DFT results

monoclinic CrP<sub>4</sub>O<sub>12</sub> (C2/c)
functional: r2SCAN+U
effective mass of electrons: 15.00 m₀